Simulation summary

HSEsol run on SnGa4Se7 in Pc finished: unit cell volume = 627.6 Å³, number of formula units Z = 2
PET-OMAD-S (machine-learned potential) run on HfZrW2C4 in P2/m finished: unit cell volume = 89.43 Å³, number of formula units Z = 1
PBEsol run on La3Si2F in P-4m2 finished: conventional cell volume (Z = 1) = 158.2 Å³, volume per atom = 26.36 Å³
PBEsol run on ZnPt7 in Fm-3m finished: cell volume = 473.3 Å³, number of atoms in the cell = 32, volume per atom = 14.79 Å³
SevenNet-l3i5 (machine-learned potential) run on GaIn3O6 in R-3 finished: volume of the conventional unit cell (hexagonal axes) = 746.3 Å³, number of formula units Z = 6, volume per atom = 12.44 Å³
PBEsol run on Al5Ir3Co2 in C2/m finished: cell volume V (20 atoms) = 252.7 Å³
r2SCAN run on AlPtPdLa in P-6m2 finished: cell volume V = 166.1 Å³, number of formula units Z = 2
r²SCANh run on W7Ti8Tl8SeO40F8 in C2 finished: unit cell volume (144 atoms) = 2121 Å³
rigid-ion Morse (force field) run on kyanite (Al2SiO5) finished: unit cell volume (Z = 4) = 290.8 Å³
mBEEF run on Pd8Ta in I4/mmm finished: volume of the unit cell (18 atoms) = 266.3 Å³
PET-OMat-S (machine-learned potential) run on SnCd2GeO6 in R3 finished: unit-cell volume (hexagonal axes) = 356.7 Å³, number of formula units Z = 3, volume per atom = 11.89 Å³
GFN1-xTB (tight binding) run on Ge3C in P3m1 finished: cell volume = 155.5 Å³, number of atoms in the cell = 8